First-principles data

At the r²SCAN level, a (111)-oriented surface of Heusler Ni2NbGa (top layer a half-occupied layer of Ga, then Ni) shows a surface energy of 2.02 J/m².
According to r²SCAN, a (112)-oriented surface of Pd2Ga (space group Pnma, #62) has a surface energy of 1.51 J/m².
At the r2SCAN+rVV10 level, a (001)-oriented surface of AlHTe (space group Pbca, #61) shows a surface energy of 0.11 J/m².
At the r²SCAN level, a (20-21)-oriented surface of NiAs-type PtBi (space group P63/mmc, #194) shows a surface energy of 0.78 J/m².
At the HSE06 level, the (10-11) surface of Ni3Sn2 (space group R-3m) (13.2 Å film) (remark: doubtful: it includes the strain energy of another functional's geometry) shows a surface energy of 1.29 J/m².
According to r2SCAN+rVV10, a (103)-oriented surface of Ag2BeGeSe4 (space group I-42m, #121) has a surface energy of 0.51 J/m².
At the r²SCAN level, a (102)-oriented surface of Sr2CuGaO3S (space group P4/nmm, #129) shows a surface energy of 0.86 J/m².
At the BLYP+U level, the (001) surface of Ti2AlO5 (space group Cmcm) (14.5 Å film) (remark: doubtful: it includes the strain energy of another functional's geometry) shows a surface energy of 1.31 J/m².
According to r²SCAN, a (001)-oriented surface of Zr5Mo (space group C2/m, #12) (top layer a half-occupied layer of Zr, then Zr and Zr) has a surface energy of 1.61 J/m².
At the r²SCAN level, a (101)-oriented surface of ordered ZrGe0.75Si1.25 (space group Amm2, #38) shows a surface energy of 1.30 J/m².
At the r²SCAN level, a (21-34)-oriented surface of Ho3ScO6 (space group R-3, #148) shows a surface energy of 1.42 J/m².
According to r²SCAN, a (111)-oriented surface of Ag4(SO4)Te (space group P213, #198) (remark: may be polar) has a surface energy of 0.50 J/m².
At the r²SCAN level, a (12-32)-oriented surface of K4Zn7Sn6Sb10 (space group R3c, #161) (remark: may be polar) shows a surface energy of 0.42 J/m².
At the r2SCAN+rVV10 level, a (001)-oriented surface of ordered Mg0.75Hg0.25Te (space group I-42m, #121) shows a surface energy of 0.43 J/m².
At the r²SCAN level, the (10-11) surface of Ti4CuO2 (space group P63/mmc) shows a surface energy of 1.84 J/m².
At the r²SCAN level, a (001)-oriented surface of SmMg2Ga4 (space group Immm, #71) shows a surface energy of 0.81 J/m².
According to r²SCAN, a (110)-oriented surface of LaPd3Se4 (space group Pm-3n, #223) has a surface energy of 0.68 J/m².
At the PET-OMat-S (machine-learned potential) level, a (10-11)-oriented surface of AlB2-type CrB2 (3.9-Å-thick slab) shows a surface energy of 1.88 J/m².
At the HSE12s level, a (010)-oriented surface of Hf2ZrCoCu2Al3 (space group Amm2, #38) (16.7-Å-thick slab) (remark: doubtful: it includes the strain energy of another functional's geometry) shows a surface energy of 2.02 J/m².
According to r²SCAN, a (21-30)-oriented surface of Hf3Pd3Al2 (space group P63/mcm, #193) has a surface energy of 1.93 J/m².
According to r²SCAN, a (211)-oriented surface of Ca6Al7O16 (space group I-43d, #220) has a surface energy of 1.18 J/m².
At the r²SCAN level, a (011)-oriented surface of Dy3Er3Pb2B2 (space group Pmmm, #47) shows a surface energy of 1.42 J/m².
According to r2SCAN+D4, a (010)-oriented surface of GeTe (space group Cmcm, #63) has a surface energy of 0.14 J/m².
At the r²SCAN level, the (011) surface of HfVW (space group Imma) shows a surface energy of 2.85 J/m².
According to r²SCAN, the (010) surface of Ta3O6N (space group Cm) (ending in Ta3O6N over Ta3O6N) has a surface energy of 1.09 J/m².
At the r²SCAN level, a (21-1)-oriented surface of ordered Ge0.0625Si0.9375 (space group P-1, #2) (top layer GeSi15, then GeSi15) shows a surface energy of 1.63 J/m².
According to r²SCAN, a (211)-oriented surface of Ir5Si4 (space group P4/m, #83) has a surface energy of 1.06 J/m².
According to r²SCAN, a (010)-oriented surface of olivine-type CaYGaO4 has a surface energy of 1.34 J/m².
According to vdW-DF2, a (001)-oriented surface of Ni6Cu5Al (space group Immm, #71) (10.7-Å-thick slab) (remark: doubtful: it includes the strain energy of another functional's geometry) has a surface energy of 1.32 J/m².
According to RPBE, a (201)-oriented surface of ThPd5Cd2 (space group Pbam, #55) (remark: perhaps lowered by a distortion) has a surface energy of 0.68 J/m².
According to r²SCAN, a (114)-oriented surface of Mo5GeB2 (space group I4/mcm, #140) has a surface energy of 2.66 J/m².
At the r2SCAN+rVV10 level, a (11-20)-oriented surface of KSiAs (space group P63mc, #186) shows a surface energy of 0.60 J/m².